Computed values

Mn2Pt5Zn (P4/mmm) by r²SCAN → bulk modulus B 207 GPa